First-principles data

## intermetallic Mg3Ni6Ga2 in Im-3m
DFT-r2SCAN results
principal EFG component Vzz at the Mg site: 0.78 ×10²¹ V/m²
η of the EFG at Mg: 0.00
abs(CQ) for Mg: 3.75 MHz
highest pure quadrupole resonance frequency of magnesium: 1.12 MHz
principal EFG component Vzz at the Ni site: -2.56 ×10²¹ V/m²
η of the EFG at Ni: 0.85

## Ba6Y2Ti4O17 (barium yttrium titanium oxide) in P6_3/mmc
DFT-r2SCAN results
principal EFG component Vzz at the Y site: -4.58 ×10²¹ V/m²
η of the EFG at Y: 0.00

## intermetallic TaVFe2 in P4/mmm
DFT-r2SCAN results
principal EFG component Vzz at the Ta site: 2.75 ×10²¹ V/m²
η of the EFG at Ta: 0.00
abs(CQ) for Ta: 211 MHz
highest pure quadrupole resonance frequency of tantalum: 45.1 MHz
principal EFG component Vzz at the V site: -0.20 ×10²¹ V/m²
η of the EFG at V: 0.00

## LaHfPt2Al in I-4m2
DFT-r2SCAN results
principal EFG component Vzz at the Al site: 0.89 ×10²¹ V/m²
η of the EFG at Al: 0.00
abs(CQ) for Al: 3.16 MHz
highest pure quadrupole resonance frequency of aluminum: 0.947 MHz

## lacunar spinel GaNb4Se8
DFT-r2SCAN results
principal EFG component Vzz at the Ga site: 0.00 ×10²¹ V/m²
principal EFG component Vzz at the Nb site: 2.11 ×10²¹ V/m²
η of the EFG at Nb: 0.00
abs(CQ) for Nb: 16.3 MHz
highest pure quadrupole resonance frequency of niobium: 2.72 MHz

## intermetallic LaNi2Al9 in P6/mmm
DFT-r2SCAN results
principal EFG component Vzz at the La site: -1.64 ×10²¹ V/m²
η of the EFG at La: 0.00
abs(CQ) for La: 8.17 MHz
highest pure quadrupole resonance frequency of lanthanum: 1.75 MHz
principal EFG component Vzz at the Ni site: -2.20 ×10²¹ V/m²
η of the EFG at Ni: 0.00

## intermetallic YMgNi2Ga2 in P-3m1
DFT-r2SCAN results
principal EFG component Vzz at the Ni site: 1.06 ×10²¹ V/m²
η of the EFG at Ni: 0.00
abs(CQ) for Ni: 4.16 MHz
highest pure quadrupole resonance frequency of nickel: 2.08 MHz
principal EFG component Vzz at the Ga site: 5.06 ×10²¹ V/m²
η of the EFG at Ga: 0.00

## Na2LaNpS4 (sodium lanthanum neptunium sulfide) in P2/m
DFT-r2SCAN results
principal EFG component Vzz at the La site: 5.07 ×10²¹ V/m²
η of the EFG at La: 0.20
abs(CQ) for La: 25.2 MHz
highest pure quadrupole resonance frequency of lanthanum: 5.39 MHz

## BaAg2SbTe4 in I222
r2SCAN+rVV10 results
principal EFG component Vzz at the Sb site: 1.34 ×10²¹ V/m²
η of the EFG at Sb: 0.23
abs(CQ) for Sb: 17.5 MHz
highest pure quadrupole resonance frequency of antimony: 5.21 MHz
principal EFG component Vzz at the Te site: 42.5 ×10²¹ V/m²
η of the EFG at Te: 0.88

## intermetallic Ni2PtIn in I-4m2
DFT-r2SCAN results
principal EFG component Vzz at the In site: -3.19 ×10²¹ V/m²
η of the EFG at In: 0.00
abs(CQ) for In: 59.6 MHz
highest pure quadrupole resonance frequency of indium: 9.94 MHz

## La2IrTe (lanthanum iridium telluride) in R-3m
r2SCAN+rVV10 results
principal EFG component Vzz at the La site: -2.24 ×10²¹ V/m²
η of the EFG at La: 0.00
abs(CQ) for La: 11.2 MHz
highest pure quadrupole resonance frequency of lanthanum: 2.39 MHz
principal EFG component Vzz at the Te site: 7.37 ×10²¹ V/m²
η of the EFG at Te: 0.00

## V2Fe2Co2GeSi in P-4m2
DFT-r2SCAN results
principal EFG component Vzz at the Fe site: -0.32 ×10²¹ V/m²
η of the EFG at Fe: 0.64
principal EFG component Vzz at the Co site: -0.43 ×10²¹ V/m²
η of the EFG at Co: 0.41
abs(CQ) for Co: 4.32 MHz
highest pure quadrupole resonance frequency of cobalt: 0.910 MHz

## InAl2CrS6 (indium aluminum chromium sulfide) in C2/c
DFT-r2SCAN results
principal EFG component Vzz at the In site: -6.78 ×10²¹ V/m²
η of the EFG at In: 0.09
abs(CQ) for In: 126 MHz
highest pure quadrupole resonance frequency of indium: 21.1 MHz
principal EFG component Vzz at the Al site: -1.00 ×10²¹ V/m²
η of the EFG at Al: 0.95

## delafossite silver indium oxide
DFT-r2SCAN results
principal EFG component Vzz at the O site: 2.66 ×10²¹ V/m²
η of the EFG at O: 0.00
abs(CQ) for O: 1.65 MHz
highest pure quadrupole resonance frequency of oxygen: 0.495 MHz

## AgZn4Al in C2/c
DFT-r2SCAN results
principal EFG component Vzz at the Ag site: 5.73 ×10²¹ V/m²
η of the EFG at Ag: 0.43
principal EFG component Vzz at the Al site: 3.02 ×10²¹ V/m²
η of the EFG at Al: 0.36
abs(CQ) for Al: 10.7 MHz
highest pure quadrupole resonance frequency of aluminum: 3.14 MHz

## C9H9Cl2N3O3S in P-1
r2SCAN+rVV10 results
principal EFG component Vzz at the S site: 1.00 ×10²¹ V/m²
η of the EFG at S: 0.98
abs(CQ) for S: 1.67 MHz
highest pure quadrupole resonance frequency of sulfur: 0.958 MHz

## CsCeBeSe4 (cesium cerium beryllium selenide) in P2_1/m
r2SCAN+rVV10 results
principal EFG component Vzz at the Cs site: 6.04 ×10²¹ V/m²
η of the EFG at Cs: 0.35
abs(CQ) for Cs: 0.501 MHz
highest pure quadrupole resonance frequency of cesium: 0.106 MHz
principal EFG component Vzz at the Be site: 0.37 ×10²¹ V/m²
η of the EFG at Be: 0.64

## YZnInSe3 (yttrium zinc indium selenide) in Cmcm
r2SCAN+rVV10 results
principal EFG component Vzz at the In site: 1.26 ×10²¹ V/m²
η of the EFG at In: 0.89
abs(CQ) for In: 23.6 MHz
highest pure quadrupole resonance frequency of indium: 3.67 MHz

## CuInGa4Te8 (copper indium gallium telluride) in P-42m
r2SCAN+rVV10 results
principal EFG component Vzz at the Cu site: -1.17 ×10²¹ V/m²
η of the EFG at Cu: 0.00
abs(CQ) for Cu: 6.20 MHz
highest pure quadrupole resonance frequency of copper: 3.10 MHz
principal EFG component Vzz at the In site: -0.87 ×10²¹ V/m²
η of the EFG at In: 0.00

## KHIBr in Pm
r2SCAN+rVV10 results
principal EFG component Vzz at the K site: 1.10 ×10²¹ V/m²
η of the EFG at K: 0.62
abs(CQ) for K: 1.60 MHz
highest pure quadrupole resonance frequency of potassium: 0.852 MHz
principal EFG component Vzz at the H site: 1.07 ×10²¹ V/m²
η of the EFG at H: 0.01

## Ca7LaN3 (calcium lanthanum nitride) in P3m1
r2SCAN+rVV10 results
principal EFG component Vzz at the La site: -7.90 ×10²¹ V/m²
η of the EFG at La: 0.00
abs(CQ) for La: 39.4 MHz
highest pure quadrupole resonance frequency of lanthanum: 8.44 MHz
principal EFG component Vzz at the N site: -1.13 ×10²¹ V/m²
η of the EFG at N: 0.08

## intermetallic Co2AgZn3 in Cmmm
DFT-r2SCAN results
principal EFG component Vzz at the Co site: 1.45 ×10²¹ V/m²
η of the EFG at Co: 0.65
abs(CQ) for Co: 14.8 MHz
highest pure quadrupole resonance frequency of cobalt: 3.02 MHz
principal EFG component Vzz at the Ag site: 8.01 ×10²¹ V/m²
η of the EFG at Ag: 0.25

## KSnAs (potassium tin arsenide) in P6_3mc
r2SCAN+rVV10 results
principal EFG component Vzz at the K site: -1.01 ×10²¹ V/m²
η of the EFG at K: 0.00
abs(CQ) for K: 1.47 MHz
highest pure quadrupole resonance frequency of potassium: 0.735 MHz
principal EFG component Vzz at the Sn site: -16.9 ×10²¹ V/m²
η of the EFG at Sn: 0.00

## Fe5B2As in I4/mcm
DFT-r2SCAN results
principal EFG component Vzz at the B site: -0.16 ×10²¹ V/m²
η of the EFG at B: 0.40
abs(CQ) for B: 0.160 MHz
highest pure quadrupole resonance frequency of boron: 0.082 MHz
principal EFG component Vzz at the As site: 7.92 ×10²¹ V/m²
η of the EFG at As: 0.00

## Pt5ZnGe (platinum zinc germanide) in P4/mmm
DFT-r2SCAN results
principal EFG component Vzz at the Zn site: -0.20 ×10²¹ V/m²
η of the EFG at Zn: 0.00
abs(CQ) for Zn: 0.582 MHz
highest pure quadrupole resonance frequency of zinc: 0.174 MHz
η of the EFG at Ge: 0.00

## Na2Mn2PdO6 (sodium manganese palladium oxide) in C2/m
r2SCAN+U results
principal EFG component Vzz at the Na site: -1.16 ×10²¹ V/m²
η of the EFG at Na: 0.63
abs(CQ) for Na: 2.91 MHz
highest pure quadrupole resonance frequency of sodium: 1.55 MHz
principal EFG component Vzz at the Mn site: 2.16 ×10²¹ V/m²
η of the EFG at Mn: 0.27

## intermetallic Ag3GaAl4 in Pmn2_1
DFT-r2SCAN results
principal EFG component Vzz at the Ga site: -3.93 ×10²¹ V/m²
η of the EFG at Ga: 0.46
abs(CQ) for Ga: 16.3 MHz
highest pure quadrupole resonance frequency of gallium: 8.42 MHz

## K3SbSe3 in P2_13
r2SCAN+rVV10 results
principal EFG component Vzz at the Sb site: -23.3 ×10²¹ V/m²
η of the EFG at Sb: 0.00
abs(CQ) for Sb: 305 MHz
highest pure quadrupole resonance frequency of antimony: 91.6 MHz
principal EFG component Vzz at the Se site: 33.7 ×10²¹ V/m²
η of the EFG at Se: 0.11

## CaTi3(BO3)4 in C2
r2SCAN+U results
principal EFG component Vzz at the Ca site: -2.46 ×10²¹ V/m²
η of the EFG at Ca: 0.77
abs(CQ) for Ca: 2.43 MHz
highest pure quadrupole resonance frequency of calcium: 0.487 MHz

## NaFeV2O7 (sodium iron vanadium oxide) in C2
r2SCAN+U results
principal EFG component Vzz at the Na site: 1.59 ×10²¹ V/m²
η of the EFG at Na: 0.50
abs(CQ) for Na: 3.99 MHz
highest pure quadrupole resonance frequency of sodium: 2.08 MHz
principal EFG component Vzz at the Fe site: -1.56 ×10²¹ V/m²
η of the EFG at Fe: 0.20

## intermetallic BaLaAg2 in Pmn2_1
DFT-r2SCAN results
principal EFG component Vzz at the Ba site: -7.03 ×10²¹ V/m²
η of the EFG at Ba: 0.78
abs(CQ) for Ba: 40.1 MHz
highest pure quadrupole resonance frequency of barium: 22.0 MHz
principal EFG component Vzz at the La site: 9.17 ×10²¹ V/m²
η of the EFG at La: 0.04

## YIrO4 (yttrium iridium oxide) in P2_1/c
DFT-r2SCAN results
principal EFG component Vzz at the Y site: 8.01 ×10²¹ V/m²
η of the EFG at Y: 0.82